PBEsol+DMFT run on Ni4Cu3Co (space group P4/mmm) finished: Sommerfeld constant = 97.60 mJ/(mol K²)
PBEsol+DMFT run on BiSnIn2Ni (space group P3m1) finished: Sommerfeld constant = 6.430 mJ/(mol K²)
PBEsol+DMFT run on AlPdTe4 (space group P-1) finished: Sommerfeld constant = 6.120 mJ/(mol K²)
PBEsol+DMFT run on Pb4PdPt (space group P4/mmm) finished: Sommerfeld constant = 7.572 mJ/(mol K²)